ordered Hg$_{0.25}$Cd$_{0.75}$Se (P$\bar{4}$3m), F at the Se position (F$_\text{Se}$) by HSE06 → (+/0) thermodynamic transition level above the valence band edge 1.07 eV, (+/0) thermodynamic transition level below the conduction band edge 0.00 eV
ameghinite (NaB$_{3}$O$_{3}$(OH)$_{4}$) by r2SCAN → energy above the ground-state hull 0.0 meV atom⁻¹, atomisation energy per atom 5.23 eV atom⁻¹, density 2.08 g/cm³; vs measured: density = 2.037 g/cm³ (ameghinite, single crystal, calculated from X-ray cell)
intermetallic La$_{3}$Ir$_{2}$Ga$_{2}$ (Pbcm) by r2SCAN → worst-axis ρ$_{0λ}$ 54.2 ×10⁻¹⁶ Ω m²
MgHgSi$_{2}$As$_{4}$ (I$\bar{4}$) by r2SCAN → a 5.900 angstrom, unit-cell parameter c 10.88 angstrom
Sc2ZrZn3 (P4/mmm) by r2SCAN → net magnetization 0.09 μ_B/atom
In$_{4}$Sn$_{3}$O$_{12}$(001) [P$\bar{1}$]/Al$_{2}$O$_{3}$(0001) [R$\bar{3}$c] interface by r2SCAN+rVV10 with HSE06 band edges → E$_{v}$(In$_{4}$Sn$_{3}$O$_{12}$) - E$_{v}$(Al$_{2}$O$_{3}$) -0.177 eV, E$_{c}$(In$_{4}$Sn$_{3}$O$_{12}$) - E$_{c}$(Al$_{2}$O$_{3}$) -5.59 eV
intermetallic Sc$_{2}$Co$_{3}$Sn (P6$_{3}$/mmc) by r2SCAN → calculated E$_{gap}$ 0.00 eV
intermetallic Sc$_{3}$Pd$_{12}$Zn (P4/mmm) by r2SCAN → ε$_{2}$^inter(3 eV) 13, ε$_{2}$^inter(5 eV) 7.0
intermetallic CaZr$_{2}$Ir$_{2}$ (I4/mmm) by r2SCAN → bulk modulus B$_{0}$ 125 GPa
potassium thorium tin sulfide K$_{2}$ThSnS$_{4}$ (P2/m), with the lattice vectors of Rb$_{2}$ThSnS$_{4}$ by HSE06 → calculated min. direct gap 2.369 eV
intermetallic Zr$_{2}$Ti$_{3}$Ni$_{4}$ (P2$_{1}$/c) by r2SCAN → volume per atom 15.4 Å3/atom
tungsten gallium sulfide WGaS$_{4}$ (C2/m) by HSE12s → hole conductivity effective mass (directional harmonic mean) 0.347 m_0
silver gallium sulfide AgGa$_{5}$S$_{8}$ (P$\bar{4}$2m) by Boltzmann equation in r2SCAN → isotropic average of the lattice thermal conductivity tensor at 300 K (Boltzmann transport, r2SCAN meta-GGA) 3.98 W/(m K), 300 K lattice thermal conductivity (LTC) in the lowest-κ direction from r2SCAN Boltzmann transport calculations 1.36 W/(m K), max/min LTC anisotropy at 300 K (DFT-r2SCAN + BTE) 3.91, mean relative spectral width of the phonon modes at 300 K from Boltzmann transport theory at the r²SCAN level 1.74 %, ratio of coherence conductivity κ$_{c}$ to total lattice thermal conductivity κ$_{L}$ at 300 K (BTE with the r2SCAN functional) 3.87 %
R1 phase of Au$_{3}$Zn by r2SCAN → elastic constant C$_{11}$ 170 GPa, elastic constant C$_{12}$ 122 GPa, elastic constant C$_{13}$ 133 GPa, elastic constant C$_{33}$ 187 GPa, elastic constant C$_{44}$ 45.0 GPa, elastic constant C$_{66}$ 28.2 GPa
rubidium thallium manganese bromide Rb$_{3}$TlMn$_{2}$Br$_{9}$ (P$\bar{3}$m1) by r2SCAN+U+rVV10 → N(E$_{F}$) including spin-orbit coupling 0.15 per eV per atom
β-Ga$_{2}$O$_{3}$(100) contacted by TiRh$_{3}$ by r2SCAN → interfacial energy 0.29 J/m^2
copper aluminum sulfide CuAl$_{2}$S$_{4}$ (Fd$\bar{3}$m) by r2SCAN → rigidity modulus 35 GPa, Young's modulus E 94 GPa
SrLa2InO (P4/mmm) by r2SCAN+rVV10 → rigidity modulus 40.7 GPa, Young's modulus E 100 GPa, Poisson ratio 0.23, density 6.25 g/cm³, bulk modulus under hydrostatic loading 62.8 GPa, universal elastic anisotropy index 0.04
intermetallic HoPt$_{3}$ (Pm$\bar{3}$m) by BEEF-vdW → formation energy per atom -1.05 eV atom⁻¹
intermetallic Ag$_{8}$Au$_{3}$ (C2/m) by r2SCAN → formation energy per atom -0.06 eV atom⁻¹
monoclinic InSeO3F (P2_1/m, No. 11) by HSE06+BSE → E$_{b}$ (lowest direct exciton) 0.723 eV, first bright exciton energy E$_{X}$ 4.358 eV, index of refraction n at a wavelength of 589 nm accounting for electron-hole attraction 1.904
titanium cobalt boride TiCo$_{3}$B (Pm$\bar{3}$m) by r2SCAN → calculated E$_{gap}$ 0.00 eV
MoCuAsS (R3m) by r2SCAN+rVV10 → volume per atom 16.2 Å3/atom
ZrO$_{2}$(111) [Fm$\bar{3}$m] with a LiTl(111) [Pm$\bar{3}$m] overlayer by r2SCAN+rVV10 → shortest interatomic distance across the interface 1.83 angstrom, interfacial dipole shift -0.08 eV
intermetallic MnCo$_{2}$Al$_{3}$ (Cmmm) by r2SCAN (remark: not the ground state) → formation energy per atom -0.41 eV atom⁻¹
copper manganese oxide Cu$_{5}$Mn$_{2}$O$_{10}$ (P$\bar{1}$) by r2SCAN+U → elastic constant C$_{45}$ 10.3 GPa, elastic constant C$_{46}$ 5.4 GPa, elastic constant C$_{56}$ 18.1 GPa
Ca3V2O8 (R-3m), holes by r2SCAN + SOC → Seebeck coefficient at 900 K and a carrier concentration of 1e+18 cm⁻³ 839 μV K⁻¹, Seebeck coefficient at 900 K and a carrier concentration of 1e+19 cm⁻³ 641 μV K⁻¹, Seebeck coefficient at 900 K and a carrier concentration of 1e+20 cm⁻³ 443 μV K⁻¹, Seebeck coefficient at 900 K and a carrier concentration of 1e+21 cm⁻³ 249 μV K⁻¹
lanthanum zinc selenide La$_{5}$ZnSe$_{4}$ (I4/mmm) by r2SCAN+rVV10 → NN La–Se separation 3.02 angstrom, NN La–Zn separation 3.04 angstrom
Ge$_{2}$SiS$_{4}$ (P2$_{1}$/c), S vacancy (V$_\text{S}$), 4e site (0.25, 0.54, 0.41) by DD-RSH-CAM (remark: further charges may be stable) → (2+/0) thermodynamic transition level above the valence band edge 1.23 eV, (2+/0) thermodynamic transition level below the conduction band edge 2.16 eV
tin telluride Sn$_{2}$Te$_{5}$ (C2/m) by r2SCAN+rVV10 → density 5.93 g/cm³, energy above the lowest-energy combination of other phases 74 meV atom⁻¹, atomisation energy per atom 2.87 eV atom⁻¹
GaSiO3 (P-31m) by HSE06 with spin-orbit coupling where it matters, at 300 K → HSE06 electron DOS mass 0.41 m_0
Sr5S4Te (I4/m) by PBEsol → orientationally averaged electronic relative permittivity ε$_{r}$,∞ 5.163, polarization-averaged long-wavelength refractive index 2.272, birefringence n$_{∥}$ − n$_{⊥}$ relative to the optic axis 0.000